Simulation summary

Cd3 Hg1 S2 Se2 (space group #160) was studied in PET-MAD-S 1.6 (machine-learned potential) (remark: without LO-TO splitting), where its top zone-centre optical mode equals 280 cm⁻¹.
Bi2 K1 Nb1 O6 (space group #12) was studied in SevenNet-0 (machine-learned potential) (remark: without LO-TO splitting), where its top zone-centre optical mode equals 786 cm⁻¹.
Within PET-OMAD-S (machine-learned potential), Hg2 Mg1 S3 (space group #71) (remark: without LO-TO splitting) is found to have a top zone-centre optical mode of 259 cm⁻¹.
Within EAM (force field), Ta1 W5 (space group #65) (remark: without LO-TO splitting) is found to have a top zone-centre optical mode of 226 cm⁻¹.
Ag2 Ba1 Hf1 S4 (space group #23) was studied in r2SCAN+rVV10 (remark: without LO-TO splitting), where its top zone-centre optical mode equals 366 cm⁻¹.
Within PET-MAD-S 1.6 (machine-learned potential), 211 MAX phase V2AlC (uniaxial strain ε = +4.5% along [1-100]) (remark: without LO-TO splitting) is found to have a top zone-centre optical mode of 698 cm⁻¹.
La2InAl (space group Fm-3m) was studied in SevenNet-0 (machine-learned potential) (remark: without LO-TO splitting), where its top zone-centre optical mode equals 123 cm⁻¹.
Within PET-OMat-S (machine-learned potential), In3Ga4SbAs6 (space group R3m) (remark: without LO-TO splitting) is found to have a top zone-centre optical mode of 245 cm⁻¹.
Ag1 Au1 Pt2 (space group #10) (+2% biaxial strain in (001), no Poisson relaxation) was studied in SOGGA (remark: without LO-TO splitting), where its top zone-centre optical mode equals 187 cm⁻¹.
Within r2SCAN, B6 Sr1 (space group #221) (remark: without LO-TO splitting) is found to have a top zone-centre optical mode of 1215 cm⁻¹.
Ni4 Zn1 Zr1 (space group #216) was studied in r2SCAN (remark: without LO-TO splitting), where its top zone-centre optical mode equals 386 cm⁻¹.
Co1 Fe1 Ga2 Mo2 V2 (space group #115) was studied in PET-OMat-S (machine-learned potential) (remark: without LO-TO splitting), where its top zone-centre optical mode equals 273 cm⁻¹.
Within PBEsol, C1 N1 Ta1 V1 (space group #164) (remark: without LO-TO splitting) is found to have a top zone-centre optical mode of 679 cm⁻¹.
Ba1 F6 Fe1 In1 (space group #156) was studied in PBE0 (remark: without LO-TO splitting), where its top zone-centre optical mode equals 514 cm⁻¹.
Within HSE06, MnZnSn (space group P4/nmm) (on the lattice of MnZnGe) (remark: without LO-TO splitting) is found to have a top zone-centre optical mode of 253 cm⁻¹.
Cl1 Y1 (space group #166) was studied in HSE03 (remark: without LO-TO splitting), where its top zone-centre optical mode equals 259 cm⁻¹.
Au1 Li1 Mg1 Zr1 (space group #216) was studied in PBEsol (remark: without LO-TO splitting), where its top zone-centre optical mode equals 368 cm⁻¹.
Within r2SCAN, B2 Ba2 O6 Sr1 (space group #12) (remark: without LO-TO splitting) is found to have a top zone-centre optical mode of 1229 cm⁻¹.
Au3 Cu1 (space group #221) (uniaxial strain ε = -1.5% along [111]) was studied in PET-OMAD-S (machine-learned potential) (remark: without LO-TO splitting), where its top zone-centre optical mode equals 168 cm⁻¹.
Within rVV10, S3 Se3 Ti2 Zr1 (space group #156) (at 2 GPa) (remark: without LO-TO splitting) is found to have a top zone-centre optical mode of 339 cm⁻¹.
Within PBEsol, Ge4SSeTe2 (space group R3m) (-1.5% biaxial strain in the (0001) plane) (remark: without LO-TO splitting) is found to have a top zone-centre optical mode of 232 cm⁻¹.
Cd1 F6 Rh1 Tl1 (space group #149) was studied in r2SCAN (remark: without LO-TO splitting), where its top zone-centre optical mode equals 505 cm⁻¹.
Measurements on unstrained As (R-3m) find a highest zone-centre phonon of 257 cm⁻¹ (A1g mode, crystalline arsenic, Raman). Within r2SCAN+D3(BJ), rhombohedral As (biaxial ε∥ = -1.2%, (0001) plane) (remark: without LO-TO splitting) is found to have a top zone-centre optical mode of 264 cm⁻¹.
Within PET-OMat-S (machine-learned potential), Cd1 K1 Na1 S4 Sn1 (space group #82) (remark: without LO-TO splitting) is found to have a top zone-centre optical mode of 335 cm⁻¹.